Simulation summary

Ni₂GdB₂ in #139
functional: DFT-r2SCAN
shear modulus: 86.9 GPa
Young's modulus: 215 GPa

U2RhC2 in I4/mmm
functional: DFT-r2SCAN
shear modulus: 55 GPa
Young's modulus: 149 GPa

In₃Y₂La in #164
functional: DFT-PBE
shear modulus: 21 GPa
Young's modulus: 55 GPa

GaMg₂B₂ in #166
functional: DFT-r2SCAN
shear modulus: 67 GPa
Young's modulus: 163 GPa

TlPbBr3 in Cmcm
functional: r2SCAN+rVV10
shear modulus: 8 GPa
Young's modulus: 21 GPa

Li2VIO7 in P1
functional: r2SCAN+U
shear modulus: 27 GPa
Young's modulus: 72 GPa

Ru₂Na₃P₂ in #139
functional: DFT-r2SCAN
shear modulus: 26 GPa
Young's modulus: 61 GPa

CrTaN2 in P63/mmc
functional: DFT-r2SCAN
shear modulus: 224.8 GPa
Young's modulus: 543 GPa

Al₂ZnCu₂ in #164
functional: DFT-r2SCAN
shear modulus: 74 GPa
Young's modulus: 184 GPa

Be2B2O5 in C2/c
functional: DFT-r2SCAN
shear modulus: 36 GPa
Young's modulus: 94 GPa

CsHoF4 in C2/m
functional: r2SCAN+rVV10
shear modulus: 14 GPa
Young's modulus: 38 GPa

Sn₂PtFeTa₂ in #160
functional: DFT-r2SCAN
shear modulus: 81 GPa
Young's modulus: 212 GPa

CeOs2Si2 in I4/mmm, no spin
functional: DFT-r2SCAN
shear modulus: 91 GPa
Young's modulus: 232 GPa

LaB₃O₆ in #173, without spin polarization
functional: DFT-PBE
shear modulus: 58 GPa
Young's modulus: 151 GPa

Fe₂LuSi₂ in #57
functional: DFT-r2SCAN
shear modulus: 104.1 GPa
Young's modulus: 248 GPa

SrZnBi2 in I4/mmm
functional: r2SCAN+rVV10
shear modulus: 23 GPa
Young's modulus: 57 GPa

W8B2C7 in R-3m
functional: DFT-r2SCAN
shear modulus: 287 GPa
Young's modulus: 691 GPa

InKP in #12
functional: r2SCAN+rVV10
shear modulus: 23.1 GPa
Young's modulus: 56.6 GPa

CoAsO₄ in #109
functional: r2SCAN+U
shear modulus: 126 GPa
Young's modulus: 323 GPa

TaTi₂ZrB₆ in #38
functional: DFT-r2SCAN
shear modulus: 234 GPa
Young's modulus: 537 GPa

La₃B₁₂O₂ in #139
functional: DFT-PBE
shear modulus: 59 GPa
Young's modulus: 157 GPa

ScErO₃ in #185
functional: DFT-r2SCAN
shear modulus: 79 GPa
Young's modulus: 204 GPa

PbBe4O5 in P-421m
functional: r2SCAN+rVV10
shear modulus: 61 GPa
Young's modulus: 141 GPa

InEu₂Li in #225
functional: DFT-r2SCAN
shear modulus: 16 GPa
Young's modulus: 40 GPa

Pt₂Sr in #227
functional: DFT-r2SCAN
shear modulus: 54 GPa
Young's modulus: 143 GPa

phoenicochroite (CrPb₂O₅)
functional: DFT-r2SCAN
shear modulus: 14 GPa
Young's modulus: 37 GPa

AlPdSc in #189
functional: DFT-r2SCAN
shear modulus: 35 GPa
Young's modulus: 95 GPa

Sn₂InSc in #123
functional: DFT-r2SCAN
shear modulus: 18 GPa
Young's modulus: 49 GPa

MoVN₂ in #187
functional: DFT-PBE
shear modulus: 223 GPa
Young's modulus: 549 GPa

ilmenite-type MgGeO3 in R-3
functional: DFT-r2SCAN
shear modulus: 108 GPa
Young's modulus: 271 GPa

TiHfO₄ in #15
functional: DFT-r2SCAN
shear modulus: 97 GPa
Young's modulus: 255 GPa

CuPtLa₂Sb₄ in #121, without spin polarization
functional: DFT-r2SCAN
shear modulus: 33 GPa
Young's modulus: 86 GPa